{"formula": "TiNbInC (titanium niobium indium carbide)", "sg": "#187", "xc": "PET-MAD-S 1.6 (machine-learned potential)", "unit cell volume (8 atoms) [Å³]": 122.4}
{"formula": "RuCu8", "sg": "C2/m", "xc": "HSE06 hybrid DFT", "remark": "doubtful: a missing or small moment may come from starting with too little spin, or none", "unit-cell volume [Å³]": 219.2, "number of atoms in the cell": 18}
{"formula": "Ca2TaPbO6 (calcium tantalum lead oxide)", "sg": "#146", "xc": "r2SCAN meta-GGA", "volume of the unit cell (hexagonal axes, Z = 3) [Å³]": 423.7, "volume per atom [Å³]": 14.12}
{"formula": "Cs2PdS2", "sg": "Immm", "xc": "DFT-LDA", "volume of the unit cell [Å³]": 267.6, "number of formula units Z": 2, "volume per atom [Å³]": 26.76}
{"formula": "SrZrPb2O7", "sg": "C2", "xc": "r2SCAN meta-GGA", "cell volume V (Z = 2) [Å³]": 308.2}
{"formula": "Ga21Si2As21", "sg": "P1", "xc": "r2SCANh", "volume of the conventional unit cell (Z = 1) [Å³]": 990.0, "volume per atom [Å³]": 22.50}
{"formula": "SnSb (tin antimonide)", "sg": "#194", "xc": "PET-OMAD-S (machine-learned potential)", "cell volume V [Å³]": 113.9, "number of formula units Z": 2}
{"formula": "ordered In0.4Al0.6P", "sg": "#44", "xc": "DFT (PBEsol)", "volume of the conventional unit cell (20 atoms) [Å³]": 445.3}
{"formula": "CuBaSeF", "sg": "#129", "xc": "DFT-LDA", "unit cell volume [Å³]": 151.1, "number of atoms in the cell": 8}
{"formula": "Ni2Zr4KP3Te2", "sg": "#166", "xc": "r2SCAN meta-GGA", "volume of the conventional unit cell (hexagonal axes, Z = 3) [Å³]": 719.6, "volume per atom [Å³]": 19.99}
{"formula": "Rb3Cu5Se5 (rubidium copper selenide)", "sg": "#20", "xc": "DFT (PBEsol)", "unit cell volume [Å³]": 1532, "number of atoms in the cell": 52}
{"formula": "Ag3ThI8 (silver thorium iodide)", "sg": "#166", "xc": "r2SCAN+rVV10", "conventional cell volume (hexagonal axes) [Å³]": 1309, "number of atoms in the cell": 36}
{"formula": "intermetallic Sc3Co2Pd", "sg": "#123", "xc": "r2SCAN meta-GGA", "cell volume V [Å³]": 97.99, "number of atoms in the cell": 6, "volume per atom [Å³]": 16.33}
{"formula": "tetragonal BiOCl", "sg": "P4/nmm", "xc": "MACE-MPA-0+D3(BJ) (machine-learned potential)", "unit cell volume [Å³]": 111.5, "number of formula units Z": 2}
{"formula": "NiUO4 (nickel uranium oxide)", "sg": "#74", "xc": "r2SCAN+U", "unit-cell volume [Å³]": 290.9, "number of atoms in the cell": 24}
{"formula": "Cs2SnBrClI2", "sg": "C2/m", "xc": "HSE06 hybrid DFT", "cell volume V [Å³]": 640.1, "number of atoms in the cell": 14}
{"formula": "CoMn2TcO6 (cobalt manganese technetium oxide)", "sg": "#14", "xc": "r2SCAN+U", "unit cell volume [Å³]": 211.2, "number of formula units Z": 2}
{"formula": "CdSnO3 (cadmium tin oxide)", "sg": "#161", "xc": "r2SCAN meta-GGA", "unit cell volume (hexagonal axes) [Å³]": 371.7, "number of atoms in the cell": 30, "volume per atom [Å³]": 12.39}
{"formula": "Ca4HgPb2", "sg": "R-3m", "xc": "DFT (PBEsol)", "volume of the unit cell (hexagonal axes) [Å³]": 652.8, "number of atoms in the cell": 21}
{"formula": "intermetallic Mg3Ag4", "sg": "#139", "xc": "r2SCAN meta-GGA", "unit cell volume [Å³]": 250.3, "number of atoms in the cell": 14}
{"formula": "TiRb2Cl4Br2", "sg": "#139", "xc": "r2SCAN meta-GGA", "volume of the conventional unit cell (18 atoms) [Å³]": 532.7}
{"formula": "Zr3NbO8", "sg": "P-43m", "xc": "r2SCAN meta-GGA", "unit cell volume [Å³]": 132.9, "number of atoms in the cell": 12}
{"formula": "Rb3PdH5 (rubidium palladium hydride)", "sg": "#127", "xc": "DFT (PBE)", "conventional cell volume (18 atoms) [Å³]": 374.2}
{"formula": "GaAlS2Te", "sg": "#25", "xc": "DFT (PBEsol)", "volume of the unit cell (20 atoms) [Å³]": 499.9, "volume per atom [Å³]": 24.99}
{"formula": "Au2SrSiTe4", "sg": "#23", "xc": "r2SCAN+rVV10", "unit cell volume (Z = 2) [Å³]": 498.2}
{"formula": "Y4Ga2O9 (yttrium gallium oxide)", "sg": "#60", "xc": "r2SCAN meta-GGA", "unit cell volume (60 atoms) [Å³]": 757.8, "volume per atom [Å³]": 12.63}
{"formula": "intermetallic MgCd3Cu6Ga2", "sg": "#156", "xc": "SevenNet-l3i5 (machine-learned potential)", "cell volume [Å³]": 182.8, "number of formula units Z": 1, "volume per atom [Å³]": 15.24}
{"formula": "ScSb (scandium antimonide)", "sg": "#194", "xc": "r2SCAN+rVV10", "unit-cell volume (4 atoms) [Å³]": 102.7}
{"formula": "SnSiGe2", "sg": "P3m1", "xc": "PET-OMat-S (machine-learned potential)", "cell volume (4 atoms) [Å³]": 103.2, "volume per atom [Å³]": 25.80}
{"formula": "TaSi2C3", "sg": "#156", "xc": "MS1", "unit cell volume (Z = 1) [Å³]": 69.91}
{"formula": "intermetallic HfNbRuZn", "sg": "#139", "xc": "optB88-vdW", "unit cell volume [Å³]": 269.4, "number of atoms in the cell": 16, "volume per atom [Å³]": 16.84}
{"formula": "intermetallic YScNi", "sg": "#127", "xc": "r2SCAN meta-GGA", "volume of the unit cell [Å³]": 257.8, "number of atoms in the cell": 12, "volume per atom [Å³]": 21.48}